Crystal	Symmetry	Functional	Average electron effective mass [m_e]
BaSr₂Hf₂O₇	No. 139	r2SCAN	0.54
CsRb₄Br₅	No. 139	r2SCAN	0.39
MgMnGe₂O₆	No. 15	r2SCAN+U	0.38
Li₂Cu₂US₄	No. 12	r2SCAN	8.60